{"compound": "CaCo5As3", "space_group": "Cmcm", "method": "r²SCAN+DMFT at 600 K with a fixed double counting", "magnetic-ion contribution to the states at the poorer edge of the DMFT gap (0 if there is no gap or a wide band sets it) [%]": 0.00}
{"compound": "Cu2AlBSe4", "space_group": "I-4", "system": "Se vacancy, in the growth that favours it most", "method": "r²SCAN with HSE06 band edges", "formation energy at the VBM for charge state +2 [eV]": 1.72, "formation energy at the VBM for charge state +1 [eV]": 2.89, "formation energy at the VBM for charge state 0 [eV]": 2.62, "formation energy at the VBM for charge state -1 [eV]": 3.91, "formation energy at the VBM for charge state -2 [eV]": 5.78}
{"compound": "Ag2SiS3", "space_group": "P2_1/c", "system": "(0 0 1) slab, terminated by a half layer of Ag, with 2 S, Ag, S, 2 Si, S, Ag, 2 S, 2 Ag and 2 S beneath, from the bulk band edges", "method": "hybrid DFT (HSE06)", "valence band maximum below the vacuum level [eV]": 6.10}
{"compound": "Ba2MgHfSe5", "space_group": "Cmc2_1", "method": "hybrid DFT (HSE06)", "calculated band gap Eg [eV]": 1.63}
{"compound": "Ba6Bi3As", "space_group": "P2_1/c", "method": "r²SCAN+rVV10", "mean atoms-in-molecules (AIM) charge on Ba [e]": 1.26, "mean atoms-in-molecules (AIM) charge on Bi [e]": -1.87, "mean atoms-in-molecules (AIM) charge on As [e]": -1.93}
{"compound": "LiHI3", "space_group": "P-1", "method": "r²SCAN+rVV10", "cohesive energy (E_coh) [eV atom⁻¹]": 2.18, "crystallographic density Dx [g/cm3]": 4.21, "ΔHf (incl. SOC) [eV atom⁻¹]": -0.509}
{"compound": "La3Ni4", "space_group": "Immm", "method": "DFT (r2SCAN)", "remark": "metallic, and in good metals electrons carry most of the heat", "ratio of bulk modulus to shear modulus": 4.38, "P-wave velocity VP [km s⁻¹]": 3.32, "transverse sound velocity [km s⁻¹]": 1.39, "average speed of sound [km s⁻¹]": 1.57, "Debye temperature TD [K]": 169, "minimum lattice thermal conductivity κ_min [W m-1 K-1]": 0.44}
{"compound": "KNa2CdH5", "space_group": "Immm", "method": "hybrid DFT (HSE06)", "calculated band gap Eg [eV]": 1.90}
{"compound": "hexagonal delafossite YCuO2", "system": "(11-20) slab, against: GaAs", "method": "HSE06, as a correction to r²SCAN+rVV10", "HSE06 depth of the valence band maximum below the vacuum level [eV]": 4.77, "surface EA (HSE06) [eV]": 0.80}
{"compound": "ThGeS4", "space_group": "I41/amd", "method": "r²SCAN+rVV10", "electron effective mass m* [m_e]": 0.29}
{"compound": "NbIrPb", "space_group": "F-43m", "method": "DFT-LDA", "V/N [Å^3/atom]": 20.2}
{"compound": "ScAl2BP4", "space_group": "Imm2", "method": "hybrid DFT (HSE06)", "remark": "doubtful: it includes the strain energy of another functional's geometry", "E_form [eV atom⁻¹]": -0.28}